* CaRu2SiGe [No. 107]: r2SCAN meta-GGA volume of the conventional unit cell (10 atoms) 174.2 Å³
* V8Mo4Cr [C2/m]: SevenNet-l3i5 (machine-learned potential) volume of the conventional unit cell (Z = 2) 362.1 Å³
* ZrSe5 [No. 63]: DFT-LDA volume of the conventional unit cell 598.6 Å³, number of formula units Z 4
* IrTa3O9 [No. 182]: r2SCANh volume of the conventional unit cell (Z = 2) 299.0 Å³